Simulation summary

We ran r²SCAN on SrAlOsO5 (strontium aluminum osmium oxide) (space group C2/c) and found that its average volume per atom is 12.8 A^3/atom.
We ran r2SCAN+SOC on Nb11Os (space group Immm) (at 6 GPa) and found that its average volume per atom is 17.0 A^3/atom.
When La3TeI7 (space group P3m1) is calculated with r2SCAN+rVV10, the average volume per atom is 46.0 A^3/atom.
We ran r²SCAN on the Pd-Cu-Au compound PdCu5Au6 (space group Cmmm) and found that its average volume per atom is 14.8 A^3/atom.